[PET-MAD-S 1.6+D3(BJ) (machine-learned potential)] B3N2P (space group C222, #21), N_P⁰, vs. pure elements, 24 atoms/cell: defect formation energy = -2.65 eV
[r²SCAN] MgAlSi (space group P4/nmm, #129): permittivity at 633 nm (ε1) = -0.91, permittivity at 633 nm (ε2) = 8.1
[r²SCAN] Ni3V2S8 (space group Pbam, #55): bulk modulus = 41 GPa
[r²SCAN] Hf6In2N (space group Fm-3m, #225): permittivity at 633 nm (ε1) = 1.7, permittivity at 633 nm (ε2) = 17
[r²SCAN] Sr4GdBiO8 (space group P2/m, #10): energy of formation = -2.68 eV/atom
[r²SCAN] NaTl2F7 (space group R-3m, #166): energy of formation = -2.20 eV/atom
[r²SCAN] Hf6NO (space group P-31c, #163): lattice constant a = 5.563 Å, lattice constant c = 10.29 Å
[r²SCAN] La4Cu3Si (space group Pmm2): mean Bader charge (La) = 1.12 e, mean Bader charge (Cu) = -1.03 e, mean Bader charge (Si) = -1.40 e
[r²SCAN] YSc2Rh3 (space group P4/mmm): unscreened plasma energy of free electrons = 4.75 eV, least unscreened plasma energy over polarisations = 4.59 eV, lowest plasmon = 10.94 eV, plasmonic quality −ε1/ε2 at 633 nm = 0.40, sunlight absorbed by an opaque piece = 41 %, daylight through a 10 nm film = 44 %
[r²SCAN+SOC] Pt2Al3 (space group P-3m1, #164), Sc_Al (6-fold site), 1 out of 18 (remark: doubtful: it includes the strain energy of another functional's geometry): substitution energy = 0.09 eV
[r²SCAN] Y4Au2In5 (space group P2/m, #10): elastic constant (C44) = 48.2 GPa, elastic constant (C55) = 33.2 GPa, elastic constant (C66) = 48.9 GPa, elastic constant (C15) = -7.1 GPa, elastic constant (C25) = 1.5 GPa, elastic constant (C35) = 4.1 GPa
[r²SCAN + SOC] Cs2(SH)Cl (space group P4/nmm, #129): r2SCAN gap with the coupling = 4.26 eV